Calculations on the ferroelectric orthorhombic ZrO2(110)/trigonal Se(10-10) heterointerface with r2SCAN+rVV10 with HSE06 band edges yield a valence-band offset (ZrO2 minus Se) of -1.96 eV and a conduction-band offset (ZrO2 minus Se) of 1.97 eV.
Calculations on Ti5VSb2 (space group P-4m2, #115) with r2SCAN (remark: With all its spins parallel, the crystal lies 36 meV per spin above this order in r2SCAN, which is far less than in the model. So its spins don't follow the model, and none of these values can be relied on) yield a Néel transition temperature of 326 K, a mean-field ordering temperature of 427 K, a Curie–Weiss temperature of -169 K, a magnon bandwidth of 109 meV, a largest spin-wave velocity of 39 km s⁻¹ and a slowest spin-wave velocity vsw of 27 km s⁻¹.
With r2SCAN, we obtain for W7Mo24Ge (space group Fm-3m, #225) a V/N of 15.7 Å³/atom.
With r2SCAN, we obtain for V12FeCo3 (space group Pmmm, #47) a mean net atomic charge of V from Bader analysis of 0.53 e, a mean net atomic charge of Fe from Bader analysis of -1.49 e and a mean net atomic charge of Co from Bader analysis of -1.62 e.